Task: estimate the r²SCAN result for zinc-blende ZnTe.
Answer: unit-cell volume (8 atoms) 229.0 Å³ and volume per atom 28.62 Å³

Q: What does HSE06+D3 give for C14H24Sn2 (C2/m, #12)?
A: The unit-cell volume (80 atoms) is 873.0 Å³ and the volume per atom is 10.91 Å³.

Task: estimate the PET-MAD-S 1.6 (machine-learned potential) result for V2NbCN2 (Immm, #71).
Answer: unit-cell volume (12 atoms) 114.7 Å³ and volume per atom 9.556 Å³

Q: What does r²SCAN+rVV10 give for Ga2WN4 (R-3)?
A: The unit-cell volume (hexagonal axes, Z = 18) is 1716 Å³.

Task: estimate the r²SCAN+U result for Ni2ScNbO6 (R3, #146).
Answer: unit-cell volume (hexagonal axes) 325.5 Å³ and number of atoms in the cell 30

Task: estimate the PET-OMat-S (machine-learned potential) result for PtIrNi2Si2 (P3m1, #156).
Answer: unit-cell volume 80.54 Å³ and number of formula units Z 1

Task: estimate the r²SCAN+rVV10 result for La2NCl3 (P42/mcm).
Answer: unit-cell volume 289.9 Å³ and number of atoms in the cell 12

Q: What does PBEsol give for RuCoAl2 (P4/mmm, #123)?
A: The unit-cell volume (Z = 1) is 49.18 Å³ and the volume per atom is 12.29 Å³.